First-principles data

* YPd2Sb (Fm-3m, cubic): r²SCAN unscreened plasma frequency 3.53 eV, Fermi velocity vF (rms) 5.70 ×10⁵ m/s, ρλ 23.7 ×10⁻¹⁶ Ω m²
* GaTeCl (Pnnm), Te on Ga's site, in the growth that favours it most: r2SCAN+rVV10 with HSE06 band edges defect formation energy of the +1 charge state for EF at the valence band edge 0.85 eV, defect formation energy of the 0 charge state for EF at the valence band edge 2.02 eV, defect formation energy of the -1 charge state for EF at the valence band edge 3.76 eV, defect formation energy of the -2 charge state for EF at the valence band edge 5.71 eV, defect formation energy of the -3 charge state for EF at the valence band edge 8.37 eV